First-principles data

Within r2SCAN meta-GGA, TaNbNi4Ir2 (#38) is found to have a DOS at the Fermi level (SOC included) of 0.31 per eV per atom and a cohesive energy per atom with spin-orbit coupling (SOC) of 6.07 eV per atom.